C6H12Cl6N8O2P6 [P-1] was studied in r²SCAN+rVV10, where its elastic constant (C11) equals 24.3 GPa, its elastic constant (C12) equals 4.4 GPa, its elastic constant (C13) equals 12.0 GPa, its elastic constant (C22) equals 33.0 GPa, its elastic constant (C23) equals 1.2 GPa and its elastic constant (C33) equals 27.0 GPa. ScHfWO6 [P42nm] was studied in r²SCAN+U and HSE06, where its elastic constant (C11) equals 282 GPa, its elastic constant (C12) equals 193 GPa, its elastic constant (C13) equals 163 GPa, its elastic constant (C33) equals 405 GPa, its elastic constant (C44) equals 103 GPa and its elastic constant (C66) equals 203 GPa. Within r²SCAN+rVV10, LaSeTeY [No. 160] is found to have an elastic constant (C11) of 107 GPa, an elastic constant (C12) of 38.2 GPa, an elastic constant (C13) of 57.2 GPa, an elastic constant (C33) of 123 GPa, an elastic constant (C44) of 53.2 GPa and an elastic constant (C14) of -13.6 GPa. Within r2SCAN, C4CuSc8 [No. 87] is found to have an elastic constant (C16) of 11.5 GPa. Within r2SCAN, Ca2Cu3MgSn4 [No. 115] is found to have an elastic constant (C11) of 84.9 GPa, an elastic constant (C12) of 43.7 GPa, an elastic constant (C13) of 55.7 GPa, an elastic constant (C33) of 97.7 GPa, an elastic constant (C44) of 29.3 GPa and an elastic constant (C66) of 34.8 GPa. Within r²SCAN+U, BaO8P2V [No. 12] is found to have an elastic constant (C46) of -5.9 GPa. Within r²SCAN+rVV10, Y2Se3 [C2/c] is found to have an elastic constant (C44) of 45.6 GPa, an elastic constant (C55) of 35.7 GPa, an elastic constant (C66) of 25.9 GPa, an elastic constant (C15) of -8.6 GPa, an elastic constant (C25) of 15.4 GPa and an elastic constant (C35) of 1.8 GPa. BaLaSb2Se6 [No. 14] was studied in r²SCAN+rVV10, where its elastic constant (C46) equals 1.7 GPa. Cu3Mn2O8 [No. 2] was studied in r²SCAN+U, where its elastic constant (C24) equals 14.7 GPa, its elastic constant (C25) equals 10.6 GPa, its elastic constant (C26) equals -17.8 GPa, its elastic constant (C34) equals 21.0 GPa, its elastic constant (C35) equals 32.0 GPa and its elastic constant (C36) equals -9.5 GPa. Ru2Sm [No. 194] was studied in r2SCAN, where its elastic constant (C11) equals 209 GPa, its elastic constant (C12) equals 159 GPa, its elastic constant (C13) equals 123 GPa, its elastic constant (C33) equals 222 GPa and its elastic constant (C44) equals 32.4 GPa. Within r2SCAN, GaMg2N4P [No. 31] is found to have an elastic constant (C44) of 103 GPa, an elastic constant (C55) of 82.3 GPa and an elastic constant (C66) of 55.0 GPa. Within r²SCAN+rVV10, NaSbSr [No. 189] is found to have an elastic constant (C11) of 59.4 GPa, an elastic constant (C12) of 14.9 GPa, an elastic constant (C13) of 18.8 GPa, an elastic constant (C33) of 71.8 GPa and an elastic constant (C44) of 28.1 GPa.